We ran r2SCAN on monoclinic CrMn$_2$Fe$_6$ [C2/m] and found that its magnetic moment is 2.1 μB per atom.
We ran r2SCAN+rVV10 on the (1 1 -1) surface plane of monoclinic Ba$_2$GeAs$_2$ [P2$_1$/c] (remark: about 0.4 eV more on a face of like energy) and found that its depth of the conduction band minimum below the vacuum level in semilocal DFT is 2.42 eV and its VBM depth below vacuum (semi-local functional) is 3.09 eV.
We ran PBEsol on GdScO3 [Pnma] (-2% uniaxial strain along [001]) and found that its lowest optical phonon frequency at Γ (imaginary shown as negative) is 83.19 cm^-1.
We ran r2SCAN on Ti2TaMn3 [P4/mmm] and found that its elastic shear modulus is 83.6 GPa, its Young's modulus E is 209 GPa, its Poisson's ratio is 0.25, its density is 8.78 g/cm3, its bulk modulus B is 138 GPa and its A$_U$ is 0.37.